At the r²SCAN+rVV10 level, tetragonal ordered Ba0.5Sr0.5Te (P4/mmm, #123) (at T = 300 K) shows a cubic anharmonic force as a percentage of the harmonic force at classical thermal displacements of 20, a 100 × τ_4ph⁻¹/τ_total⁻¹ for heat-carrying modes of 17 and a wave-like tunneling share of κL in percent of 1.

According to r²SCAN+U, Cr2MoO6 (P42/mnm) (at 600 K) has a cubic anharmonic force as a percentage of the harmonic force at classical thermal displacements of 20, a 100 × τ_4ph⁻¹/τ_total⁻¹ for heat-carrying modes of 6 and a wave-like tunneling share of κL in percent of 7.